Calculated properties

HSEsol run on orthorhombic PdNi₄ [Immm] finished: volume of the conventional unit cell (Z = 2) = 118.5 Å³